crystal; space group; method; elastic constant (C11) [GPa]; elastic constant (C12) [GPa]; elastic constant (C13) [GPa]; elastic constant (C22) [GPa]; elastic constant (C23) [GPa]; elastic constant (C33) [GPa]
GaAu3La2; Pmm2; r2SCAN; 81.7; 55.7; 57.2; 155; 91.9; 149